{"compound": "Hf3ON", "space_group": "Fddd, No. 70", "method": "GGA-PBEsol", "formation energy [eV/atom]": -1.74}
{"compound": "V9Ti2Re", "space_group": "Cmmm, No. 65", "system": "(010) biaxial strain, ε = +2%", "method": "PET-OMat-S (machine-learned potential)", "lowest optical phonon at the zone centre (negative if imaginary) [cm⁻¹]": 122.7}
{"compound": "ScGeBO5", "space_group": "P212121, No. 19", "method": "r²SCAN", "density [g/cm³]": 4.72, "energy above competing phases [meV/atom]": 108, "cohesive energy [eV/atom]": 6.16}
{"compound": "Rh4CuAl3", "space_group": "Pmmm, No. 47", "method": "optB88-vdW", "density of states within about 0.4 eV of the Fermi level [states/eV per atom]": 0.402}